r2SCAN+rVV10, harmonic gives Mg2CdSe3 (Cc) (element: Cd) a ratio of the lowest phonon gap's upper edge to its lower (1 if there is no gap) by r2SCAN of 1.44, a zero-point energy by r2SCAN of 31.6 meV per atom, a vibrational entropy at 298 K by r2SCAN of 214.2 J/(mol K), a mean frequency of Cd's vibrations by r2SCAN of 100 cm⁻¹, a mean force constant of Cd by r2SCAN of 90 N/m and a root-mean-square displacement of Cd along one axis at 0 K by r2SCAN of 0.0472 Å.
r2SCAN, harmonic predicts that erbium hafnate pyrochlore (Er2Hf2O7) has a ratio of the lowest phonon gap's upper edge to its lower (1 if there is no gap) by r2SCAN of 1.08, a zero-point energy by r2SCAN of 59.5 meV per atom and a vibrational entropy at 298 K by r2SCAN of 267 J/(mol K).